DFT results

At the r2SCAN meta-GGA level, Np-237 Mossbauer data on K4SmNp3O12 (space group P-1) shows a mean isomer shift δ with respect to NpAl2 of -53 mm/s.